compound & symmetry & theory & result \\
\hline
B$_8$C$_4$ScTi$_3$V$_4$W$_4$ & Amm2 & PBEsol & unit cell volume (48 atoms) 480.0 Å³ \\
Cs$_2$SnZn & Cmcm & r2SCAN & cell volume 706.1 Å³; number of formula units Z 4; volume per atom 44.13 Å³ \\
Pt5GaP & P4/mmm & PBE & unit cell volume 108.0 Å³; number of atoms in the cell 7; volume per atom 15.43 Å³ \\
Cd3Zn3S2Te4 & Cm & r2SCAN & cell volume (24 atoms) 683.5 Å³ \\
WMoO6 & Fm-3m & PBE & unit cell volume 446.1 Å³; number of atoms in the cell 32; volume per atom 13.94 Å³ \\
FeLi$_2$O$_3$ & C2/m & r2SCAN & volume of the conventional unit cell (24 atoms) 201.1 Å³ \\
Pb$_6$S$_2$SeTe$_3$ & Pmmm & PET-OMat-S (machine-learned potential) & unit-cell volume 383.9 Å³; number of atoms in the cell 12 \\
HgS$_6$TiZr$_2$ & P-3m1 & r2SCAN & cell volume 467.8 Å³; number of formula units Z 2 \\
Zr6Ru2Li3Zn & I4mm & PBEsol & volume of the conventional unit cell 422.1 Å³; number of atoms in the cell 24 \\
Al$_2$B$_3$Ga$_2$N$_7$ & Imm2 & r2SCAN & unit cell volume (28 atoms) 240.3 Å³ \\
TiV$_5$ & P-1 & r2SCAN & conventional cell volume (6 atoms) 83.88 Å³ \\
C$_4$HfSn$_2$Ti & P3m1 & AM05 & unit-cell volume 121.6 Å³; number of formula units Z 1; volume per atom 15.20 Å³ \\
AsGa$_2$N & P-4m2 & PBEsol & unit cell volume 65.62 Å³; number of atoms in the cell 4 \\
KB2PO6 & Pna21 & r2SCAN+rVV10 & conventional cell volume (40 atoms) 507.6 Å³ \\
CoSiV & F-43m & MACE-MPA-0 (machine-learned potential) & cell volume V (12 atoms) 163.8 Å³; volume per atom 13.65 Å³ \\
Ba$_7$CdO$_{32}$Sn$_{12}$ & Cm & r2SCANh & unit cell volume (104 atoms) 1655 Å³ \\
Pb$_2$SSe$_2$Sn & Imm2 & PBEsol & conventional cell volume 321.1 Å³; number of formula units Z 2 \\
FeNO$_2$Sr & P4/mmm & PBE & unit cell volume (5 atoms) 57.38 Å³ \\
C$_3$TiZr$_2$ & P-3m1 & PBE & volume of the conventional unit cell (6 atoms) 72.71 Å³ \\
F$_4$OS & Imm2 & r2SCAN+rVV10 & unit cell volume 159.2 Å³; number of atoms in the cell 12 \\
ordered CdSe$_{0.5}$S$_{0.25}$Te$_{0.25}$ & Pm & AM05 & volume of the unit cell (8 atoms) 232.7 Å³; volume per atom 29.09 Å³ \\
C$_2$NRe$_2$W$_3$ & P-6m2 & PBEsol & unit cell volume 90.64 Å³; number of atoms in the cell 8 \\
CuIn$_2$Ni$_3$ & P-6m2 & PBE & volume of the unit cell (6 atoms) 98.26 Å³ \\
PdTl$_2$ & I4/mcm & r2SCAN & volume of the conventional unit cell 272.9 Å³; number of formula units Z 4 \\